First-principles data

MgSbF<sub>5</sub> [P2<sub>1</sub>/c, monoclinic], evaluated at temperature T = 300 K by r²SCAN => lattice thermal conductivity along the a axis within a single 100 nm grain 2.0 W/m-K, lattice contribution to the thermal conductivity along b within one grain of size 100 nm 1.6 W/m-K, grain-interior phonon thermal conductivity parallel to c at 100 nm grain size 1.6 W/m-K